PET-OMat-S (machine-learned potential) predicts that HgZnGaP2 (#10) has a cell volume (Z = 1) of 97.35 Å³.

r2SCAN predicts that EuOs4B4 (#86) has a cell volume of 229.0 Å³, a number of atoms in the cell of 18 and a volume per atom of 12.72 Å³.

r2SCAN gives Ru2CuAl3 (#123) a cell volume of 79.12 Å³, a number of formula units Z of 1 and a volume per atom of 13.19 Å³.

r2SCAN gives Mn4GaSn (#65) a cell volume (12 atoms) of 151.3 Å³ and a volume per atom of 12.61 Å³.

r2SCAN+SOC predicts that Hf2S (#194) has a cell volume of 116.0 Å³, a number of atoms in the cell of 6 and a volume per atom of 19.33 Å³.

HSE06 predicts that Na3LiH4Se4 (#3) has a cell volume (12 atoms) of 284.0 Å³.

MACE-MPA-0+D3(BJ) (machine-learned potential) predicts that HfTi2SnO8 (#44) has a cell volume of 275.7 Å³, a number of atoms in the cell of 24 and a volume per atom of 11.49 Å³.

PBEsol, at 300 K with vibrations, on the crystal relaxed again in that gives Mn5Si3O12 (#230) a cell volume (Z = 8) of 1661 Å³.